Within r2SCAN, HfCu$_{2}$Zn$_{4}$ [I4/mmm, #139] is found to have a modulus of rigidity of 54.5 GPa, a Young's modulus of 143 GPa, a Poisson ratio of 0.31, a crystallographic density D$_{x}$ of 9.55 g/cm³, a bulk modulus of elasticity of 128 GPa and an elastic anisotropy (universal index) of 0.40.
Within r2SCAN, NdCuSe2 [P21/c] is found to have a modulus of rigidity of 34.5 GPa, a Young's modulus of 88.6 GPa, a Poisson ratio of 0.28, a crystallographic density D$_{x}$ of 6.75 g/cm³, a bulk modulus of elasticity of 66.8 GPa and an elastic anisotropy (universal index) of 0.34.
Sc$_{6}$SiTe$_{3}$Se$_{2}$ [C2/m, #12] was studied in r2SCAN, where its modulus of rigidity equals 46.4 GPa, its Young's modulus equals 115 GPa, its Poisson ratio equals 0.24, its crystallographic density D$_{x}$ equals 5.05 g/cm³, its bulk modulus of elasticity equals 73.4 GPa and its elastic anisotropy (universal index) equals 0.50.
Within r2SCAN, Ti$_{2}$PdAuAl$_{2}$ [P$\bar{6}$m2, #187] is found to have a modulus of rigidity of 63.7 GPa, a Young's modulus of 167 GPa, a Poisson ratio of 0.31, a crystallographic density D$_{x}$ of 7.87 g/cm³, a bulk modulus of elasticity of 142 GPa and an elastic anisotropy (universal index) of 0.41.
Ca2MgAg3 [P63/mmc] was studied in r2SCAN, where its modulus of rigidity equals 20.5 GPa, its Young's modulus equals 54.3 GPa, its Poisson ratio equals 0.32, its crystallographic density D$_{x}$ equals 5.20 g/cm³, its bulk modulus of elasticity equals 50.4 GPa and its elastic anisotropy (universal index) equals 0.37.
Within r2SCAN, Ca$_{2}$Rh$_{2}$ZnAl [Ibam, #72] is found to have a modulus of rigidity of 25.9 GPa, a Young's modulus of 68.1 GPa, a Poisson ratio of 0.32, a crystallographic density D$_{x}$ of 5.23 g/cm³, a bulk modulus of elasticity of 61.6 GPa and an elastic anisotropy (universal index) of 0.63.
cadmium chlorapatite (Cd$_{5}$(PO$_{4}$)$_{3}$Cl) was studied in r2SCAN, where its modulus of rigidity equals 34.9 GPa, its Young's modulus equals 93.8 GPa, its Poisson ratio equals 0.34, its crystallographic density D$_{x}$ equals 5.48 g/cm³, its bulk modulus of elasticity equals 95.6 GPa and its elastic anisotropy (universal index) equals 0.32.
Within r²SCAN+D4, ZrTaTe$_{4}$ [P$\bar{3}$m1, #164] is found to have a modulus of rigidity of 20 GPa and a Young's modulus of 49 GPa.